With vdW-DF3-opt1, we obtain for Ge3 Si3 Sn2 (Cm) an energy of mixing from SnSi3 and SnGe3 in the Imm2 structure of 8.654 meV/atom.